Calculated properties

compound & space group & system & functional & DOS near E$_F$ (about ±0.4 eV) [states/eV per atom] \\
\hline
Cu6 In1 Zn6 & C2/m, no. 12 & neutral point defect $\mathrm{In_{Cu}}$ (site 2 of 2), simulation box of 26 atoms & HSE06 & 0.158 \\